Computed values

Crystal; Space group; System; Method; Lowest zone-center optical phonon frequency (negative if imaginary) [cm-1]
TaPtAl intermetallic; I4mm, no. 107; -; HSE06; 109.0
K₂CdBr₂Cl₂; C2/m, no. 12; biaxial ε∥ = -2.25%, (001) plane; r2SCAN; 55.90
BaMg₂SbBi; P3m1, no. 156; -; PBEsol; 59.34
In5P4Sb; Cm; +1% uniaxial strain along [100]; r2SCAN; 44.26